Calculated properties

With vdW-DF-cx, we obtain for AuCaSi in P4/nmm a density of states within about 0.2 eV of the Fermi level of 0.545 states/eV per atom.

Calculations on C₁₂H₉ClMnN₈ in P-1 with r²SCAN+rVV10 yield a mean Bader basin volume (Mn) of 10.3 Å³, a mean Bader basin volume (C) of 10.5 Å³, a mean Bader basin volume (N) of 14.1 Å³, a mean Bader basin volume (H) of 6.1 Å³ and a mean Bader basin volume (Cl) of 29.8 Å³.

Calculations on the (21-30) surface of AgCoO₂ (silver cobalt oxide) in P6₃/mmc (no spin) with r²SCAN+U yield a surface energy of 1.6 J/m².

Calculations on Bi₂SeS₂ in R-3m with r²SCAN + spin-orbit coupling (remark: The undoped crystal's own electrons and holes change the coefficient by 10 μV/K or more up to 10¹⁹ per cm³ at 600 K and up to 10²⁰ at 900 K, and the second set's often at heavier doping and lower temperature too. Those values, of which some even have their sign reversed, hang on the gap, and on giving electrons and holes the same relaxation time. r2SCAN usually makes a gap too narrow. HSE06 gives these bands a gap of 0.62 eV) yield a undoped Seebeck coefficient (300 K) of -370 μV/K, a undoped Seebeck coefficient (600 K) of -172 μV/K and a undoped Seebeck coefficient (900 K) of -104 μV/K.

With r²SCAN+rVV10, we obtain for YH₂Br in R-3m a layer thickness between outermost nuclei of 7.08 Å, a layer strain when freed of 0.0 %, a layer spacing in the crystal of 10.28 Å and a shortest contact between layers of 3.86 Å.

Calculations on Al₂AgTe₄ in P-42m with r²SCAN+rVV10 yield a states at Fermi level with spin-orbit coupling of 0.43 per eV per atom.

Calculations on electrons in the conduction band of X2 phase yttrium monosilicate with HSE06 + spin-orbit coupling yield a highest power factor over relaxation time (300 K) of 3.0 ×10¹⁰ W/(m K² s), a highest power factor over relaxation time (600 K) of 7.7 ×10¹⁰ W/(m K² s) and a highest power factor over relaxation time (900 K) of 12 ×10¹⁰ W/(m K² s).

With DFT (r2SCAN), we obtain for AlIn₃Ir₂Ca₂ in Cm an energy of formation of -0.6 eV per atom.

With DFT (r2SCAN), we obtain for Pd₃Ca₂As₂ in C2/m a unscreened plasma energy of free electrons of 3.42 eV, a least unscreened plasma energy over polarisations of 2.11 eV, a lowest plasmon of 14.26 eV, a sunlight absorbed by an opaque piece of 51 %, a daylight through a 10 nm film of 37 % and a width of hyperbolic range of 0.00 eV.

With r²SCAN+rVV10 with HSE06 band edges, we obtain for the Hᵢ defect in Ca₆Sb₂AsP in P2₁/c (in the growth that favours it most) a formation energy with Fermi level in mid gap of 1.20 eV.

With r²SCAN + spin-orbit coupling, we obtain for p-type transport in LaTaO₄ (lanthanum tantalate) in Cmc2₁ a Seebeck coefficient at 600 K (doping 1e+18 per cm³) of 808 μV/K, a Seebeck coefficient at 600 K (doping 1e+19 per cm³) of 610 μV/K, a Seebeck coefficient at 600 K (doping 1e+20 per cm³) of 412 μV/K and a Seebeck coefficient at 600 K (doping 1e+21 per cm³) of 214 μV/K.

With r²SCAN+rVV10 with HSE06 band edges, we obtain for the F_O defect in AsO₂ (arsenic dioxide) in Pnma (site 4c at 0.41 0.25 0.44, in the growth that favours it most) (remark: further charges may be stable) a formation energy with Fermi level at valence band top (charge +1) of -1.77 eV and a formation energy with Fermi level at valence band top (charge -1) of 3.67 eV.

Calculations on GaZnY in P6₃/mmc with DFT (r2SCAN) yield a width of hyperbolic range of 0.07 eV and a mean interband ε2 from 800 to 2500 nm of 35.

With DFT (r2SCAN), we obtain for the Ag_Si defect in Si (silicon) (remark: at or just beyond a band edge in HSE06) a transition level above valence band (+2/+1) of -0.15 eV.

Calculations on InZn₂PdSr in Imm2 with DFT (r2SCAN) yield a bulk modulus of 61 GPa.

Calculations on Sn₂Cu₂Te₃ in P2₁/c with hybrid DFT (HSE06) yield a calculated band gap of 0.0 eV.

Calculations on LaMg2Ga2 in P4/mmm with DFT (r2SCAN) yield a reflectance (450 nm) of 53 %, a reflectance (550 nm) of 53 %, a reflectance (633 nm) of 63 % and a reflectance (650 nm) of 65 %.

With DFT (r2SCAN), we obtain for NpFr₃F₆ in C2/m a mean electron mass of 0.42 electron masses.

With r²SCAN shifted to the HSE06 gap, we obtain for Pt₂KRbO₄ in Amm2 a refractive index at 589 nm (along a) of 0.04, a refractive index at 589 nm (along b) of 1.71 and a refractive index at 589 nm (along c) of 2.05.

With PET-OMat-S (machine-learned potential), we obtain for Zr₃Zn in Pmm2 a lowest optical phonon at the zone centre (negative if imaginary) of 46.07 cm⁻¹.

Calculations on the Fe_Hf defect in HfZrO₄ (HZO) in Cmmm with r²SCAN with HSE06 band edges yield a transition level below conduction band (+1/0) of 4.25 eV, a transition level below conduction band (0/-1) of 4.10 eV, a transition level above valence band (-1/-2) of 3.35 eV and a transition level below conduction band (-1/-2) of 1.95 eV.

With r²SCAN+rVV10, we obtain for ZrCl₄ (zirconium(IV) chloride) in P2/c (at 300 K) a lattice thermal conductivity within one 100 nm grain (a) of 0.45 W/(m K), a lattice thermal conductivity within one 100 nm grain (b) of 0.46 W/(m K) and a lattice thermal conductivity within one 100 nm grain (c) of 0.92 W/(m K).

Calculations on Ga₂Sr₂Si in C2/m with DFT (r2SCAN) yield a colour CIELAB (L*) of 74, a colour CIELAB (a*) of -3, a colour CIELAB (b*) of 2 and a colour CIELAB (C*) of 3.

With DFT (r2SCAN), we obtain for β-molybdenum disilicide (remark: signs depend on the cell's orientation) a piezoelectric stress coefficient (e14) of -0.59 C/m².

Calculations on PdSrP₂O₇ in Imma with DFT (r2SCAN) yield a bulk modulus of 70 GPa.

With hybrid DFT (HSE06), we obtain for RhBa₆P₂Br₃ in C2/m a calculated band gap of 2.0 eV.

With r²SCAN with HSE06 band edges, we obtain for the In_Cd defect in stannite CCdTS (in the growth that favours it most) a formation energy with Fermi level at valence band top (charge +1) of -0.35 eV and a formation energy with Fermi level at valence band top (charge 0) of 0.71 eV.

With r²SCAN+rVV10, we obtain for beta-gallium(II) sulfide in P6₃/mmc a lattice thermal conductivity in its best direction at 300 K by the Boltzmann equation in r2SCAN of 40.89 W/(m K).

Calculations on BaMg5Ga2 in Immm with DFT (r2SCAN) yield an elastic constant (C11) of 68.9 GPa, an elastic constant (C12) of 21.5 GPa, an elastic constant (C13) of 26.8 GPa, an elastic constant (C22) of 86.4 GPa, an elastic constant (C23) of 13.4 GPa and an elastic constant (C33) of 76.0 GPa.

Calculations on ScZrSi in P4/nmm with HSE03 yield a density of states within about 0.4 eV of the Fermi level of 0.569 states/eV per atom.

With DFT (r2SCAN), we obtain for SrCu2 in I41/amd a plasma frequency of 4.47 eV, a rms Fermi velocity of 6.37 ×10⁵ m/s, a resistivity times mean free path of 17.3 ×10⁻¹⁶ Ω m², a lowest plasma frequency of 3.89 eV, a highest plasma frequency of 5.46 eV and a resistivity times mean free path along best axis of 11.2 ×10⁻¹⁶ Ω m².

With DFT-PBEsol, we obtain for Co₆Nb₆Ta in R-3m a density of states within about 0.4 eV of the Fermi level of 1.060 states/eV per atom.